First-principles data

SrLu₂Se₄ [Fd3̄m]
functional: r2SCAN meta-GGA
ε(0): 11.9

Ag2CdSiS4 [Pmn21]
functional: DFT (PBEsol)
remark: doubtful
ε(0): 9.6

MgSn(PO₄)₂ [C2/m]
functional: r2SCAN meta-GGA
ε(0): 7.9

NaLiInGaS4 [I-4]
functional: DFT (PBEsol)
ε(0): 7.9

10H-silicon carbide [P3m1], (101̄0)-plane biaxial strain: +0.5%
functional: r2SCAN meta-GGA
ε(0): 10.0
expt.: unstrained SiC (phase not stated): static permittivity = 10.2 (at low temperatures)

Sr₃Lu₄O₉ [R3]
functional: r2SCAN meta-GGA
ε(0): 16.1

BaSr2S3 [P-3m1]
functional: r2SCAN and r2SCAN+rVV10
ε(0): 11.0

La4FeGa3O12 [P-1]
functional: r2SCAN+U and HSE06
ε(0): 29.2

BaY₂ZnO₅ [Pnma]
functional: r2SCANh
ε(0): 18.6
expt.: static permittivity = 15.4 (ceramic, microwave frequency)

Ca2ZnWN4 [Pmn21]
functional: r2SCAN meta-GGA
ε(0): 11.8

LiSi2B [P42/nmc]
functional: r2SCAN meta-GGA
ε(0): 18.5

AlOCl [Pmmn]
functional: r2SCAN and r2SCAN+rVV10
ε(0): 6.4

Cs₂Mn₃S₄ [Ibam]
functional: r2SCAN+rVV10 and HSE06
ε(0): 7.4

LiIrS2 [P-3m1]
functional: GAM
ε(0): 17.4

HgCd₂Se₂S [Cmc2₁]
functional: r2SCAN and r2SCAN+rVV10
ε(0): 12.4

Na₂ThSb₂ [P3̄m1]
functional: DFT (PBEsol)
remark: doubtful
ε(0): 23.5

BaZnB₂O₅ [C2]
functional: r2SCAN meta-GGA
ε(0): 7.6

Au3VS3Te [R3m]
functional: DFT (PBEsol)
remark: doubtful
ε(0): 11.1

InGaO₃ [R3̄]
functional: r2SCAN meta-GGA
ε(0): 13.4

Cu₃SbS₃ [P2₁2₁2₁]
functional: r2SCAN+rVV10
ε(0): 12.5

CuNi2TeO6 [P1]
functional: r2SCAN+U and HSE06
ε(0): 10.6

NaScBi₂O₆ [R3], (0001)-plane biaxial strain: +3%
functional: r2SCAN meta-GGA
remark: doubtful
ε(0): 26.0

Li₂PtO₃ (lithium platinate) [C2/m]
functional: r2SCAN meta-GGA
ε(0): 17.8

SrCu₄TiO(PO₄)₄ [P42₁2]
functional: r2SCAN and HSE06
ε(0): 9.6

Li₂RbPS₄ [I4̄2m]
functional: r2SCAN meta-GGA
ε(0): 7.1

Sn6SiO8 [F-43m]
functional: r2SCAN meta-GGA
ε(0): 14.3

Sr₂V₃O₈ [C2/m]
functional: r2SCAN+U and HSE06
ε(0): 21.5

Cs₂NaTlF₆ [Fm3̄m]
functional: r2SCAN meta-GGA
ε(0): 7.2

BeCd₅Te₆ [R3]
functional: r2SCAN meta-GGA
ε(0): 10.4

ZnAuF5 [P-1]
functional: r2SCAN meta-GGA
ε(0): 5.8

Ba2H2Br3Cl [Pm]
functional: DFT (PBEsol)
ε(0): 9.0

ZnCd₂Al₂Se₆ [P1]
functional: DFT (PBEsol)
ε(0): 9.8